Computed values

Within r2SCAN meta-GGA, Sc$_{6}$As$_{3}$P$_{2}$Se (C2/m, No. 12) is found to have a hull distance of 8 meV atom⁻¹, an atomisation energy per atom of 5.21 eV/atom, a DOS(E$_{F}$) of 0.18 per eV per atom, an unrenormalised electronic heat capacity coefficient of 5.0 mJ/(mol K²) and a mass density of 4.42 g/cm^3.